At the PBEsol level, NbTaTi2O8 (C222) (remark: another spin order may be lower) shows a total magnetic moment per formula unit of 1.42 μB.
According to vdW-DF-cx, Pb2RaCl6 (P321) has a magnetic moment of 0.00 μB/formula unit.
According to r²SCAN, TaRe (Cmmm) has a magnetic moment of 0.00 μB/formula unit.
According to r²SCAN+rVV10, Bi2AgSbO6 (P21/m) has a total magnetic moment per formula unit of 0.00 μB.
According to PBEsol, CuAg2Co5 (P3m1) (remark: another spin order may be lower) has a magnetic moment of 8.06 μB per formula unit.
At the r²SCAN level, Sc2NS (P63/mmc) shows a total spin moment per formula unit of 0.00 μB.
According to r²SCAN+rVV10, Sr3CrSbO3 (P63/m) has a net moment of 0.00 μB/formula unit.
According to PBEsol, Sc2FeLaO6 (I-42m) (remark: not the ground state) has a total magnetic moment of 5.0 μB per formula unit.
At the r²SCAN level, BaTlAsO4 (Pnma) shows a total magnetic moment per formula unit of 0.00 μB.
At the LDA+SOC level, NiFe5 (P4/mmm) (remark: not the ground state) shows a magnetic moment of 12.40 μB per formula unit.
At the HSEsol level, c-Na3PSe4 shows a total spin moment per formula unit of 0.00 μB.
At the r²SCAN level, GaRb2O2F (Pna21) shows a magnetic moment of 0.00 μB per formula unit.
At the HSE06 level, ThNa2Cl6 (P42/mnm) shows a total magnetic moment of 0.00 μB per formula unit.
According to r²SCAN, Al2Au2Na (P4/nmm) has a net magnetic moment of 0.00 μB per formula unit.
According to r²SCAN+rVV10, RhCuF5 (C2/c) has a total magnetic moment of 0.00 μB/formula unit.
According to r²SCAN, PdMgC (P1) has a magnetic moment of 0.00 μB per formula unit.